Boltzmann equation in the hybrid HSE06 gives Ba$_6$ThO$_8$ (space group #225) an average frequency-normalised phonon broadening at 300 K at the HSE06 level of 9.0 %.